At the HSE06 level, Si_N in orthorhombic YSi3N5 [P212121, no. 19] (site at 0.18 0.7 0.7, multiplicity 4, Wyckoff letter a) (remark: further charges may be stable) shows a (+3/+2) charge transition level above the VBM of 1.18 eV, a (+3/+2) charge transition level below the CBM of 3.97 eV, a (+2/+1) charge transition level above the VBM of 1.59 eV, a (+2/+1) charge transition level below the CBM of 3.55 eV, a (+1/-1) charge transition level above the VBM of 2.89 eV and a (+1/-1) charge transition level below the CBM of 2.26 eV.
At the DD-RSH-CAM level, As_Se in orthorhombic CsAsSe2 [Pbca, no. 61] (8c position, (x, y, z) = (0.02, 0.63, 0.72)) shows a (+1/0) charge transition level above the VBM of 0.74 eV, a (+1/0) charge transition level below the CBM of 1.77 eV, a (0/-1) charge transition level above the VBM of 1.30 eV and a (0/-1) charge transition level below the CBM of 1.21 eV.